Calculated properties

PBEsol run on L12 NbRu3 (Pm-3m) finished: volume of the unit cell (4 atoms) = 57.12 Å³
SG4 run on CuMgSi2Sr (I-4m2, No. 119) finished: volume of the unit cell (10 atoms) = 191.5 Å³, volume per atom = 19.15 Å³
r2SCANh run on LiO4ScTi (P1, No. 1) finished: volume of the unit cell (7 atoms) = 75.60 Å³, volume per atom = 10.80 Å³
PET-OMAD-S (machine-learned potential) run on C2Ge2HfSi3 (P3m1, No. 156) finished: volume of the unit cell = 117.9 Å³, number of formula units Z = 1
r2SCAN run on LiNaS (P63/mmc, No. 194) finished: volume of the unit cell = 105.7 Å³, number of formula units Z = 2, volume per atom = 17.62 Å³
PBEsol run on Cs3P (P6/mmm, No. 191) finished: volume of the unit cell (Z = 1) = 242.7 Å³
r2SCAN run on Ba2Cu2PtO6 (R-3m) finished: volume of the unit cell (hexagonal axes) = 476.2 Å³, number of atoms in the cell = 33
r2SCAN+rVV10 run on Cu2CdGeO4 (I-42m) finished: volume of the unit cell (Z = 2) = 200.5 Å³